Computed values

When Cu5LaSc4 (P4/mmm) is calculated with DFT-r2SCAN, the ρλ along the worst axis is 24.0 ×10⁻¹⁶ Ω m².